First-principles data

Formula & Space group & System & Theory & Remark & Result \\
\hline
CaV2Se4 & C2/m & - & r²SCAN & - & net magnetic moment μ 0.6 μ_B/atom \\
BaMgAs2 & Fmm2 & holes & r2SCAN with spin–orbit coupling & The undoped crystal's own electrons and holes change the coefficient by 10 μV/K or more up to 10²⁰ per cm³ at 300 K, up to 10²¹ at 600 K and up to 10²¹ at 900 K, and the second set's often at heavier doping and lower temperature too. Those values, of which some even have their sign reversed, hang on the gap, and on giving electrons and holes the same relaxation time. r2SCAN usually makes a gap too narrow. HSE06 gives these bands a gap of 0.12 eV & maximum PF/τ at 300 K 15 ×10¹⁰ W/(m K² s); maximum PF/τ at 600 K 12 ×10¹⁰ W/(m K² s); maximum PF/τ at 900 K 5.1 ×10¹⁰ W/(m K² s) \\
Nb15MoO41(10-1) surface & C2 & outermost layer O, subsurface Nb (out of NbO2), O, O (out of NbO), Nb (out of NbO), O, O (out of NbO), O, Nb (out of NbO), O, 2 O (out of NbO2) and Nb & r²SCAN & - & direction-averaged surface stress (tensile positive) 1.7 N/m \\
HfNi5Si & P4/mmm & - & r²SCAN & - & dip position in the reflection spectrum 450 nm; reflectance R(λ_dip) 54 % \\
Zn4V2O9 & P2_1 & O-site vacancy (v_O), 2a site at (0.01, 0.18, 0.08) & HSE06 & further charges may be stable & transition level ε(+2/+1) measured from the VBM 2.34 eV; transition level ε(+2/+1) measured down from the CBM 1.66 eV; transition level ε(+1/0) measured from the VBM 3.86 eV; donor ionization energy (+1/0) 0.13 eV \\
PaPuS4 & P4/mmm & - & r²SCAN & - & volume per atom 23 A^3/atom \\
ordered Ge0.75Si0.25(110) surface & I-42d & hydrogen-terminated film, 11.9 Å thick & HISS & - & calculated band gap E_g 1.8 eV \\
2H-tungsten(IV) selenide & - & substitutional Cr on the W site (Cr_W), sublattice concentration 1/8 & PBEsol & doubtful: it includes the strain energy of another functional's geometry & substitution energy 0.4 eV \\